crystal & symmetry & case & theory & γ$_{surf}$ [J/m²] \\
\hline
AlN & F-43m & (110) surface, 15.5 Å film & DFT-PBEsol & 2.44 \\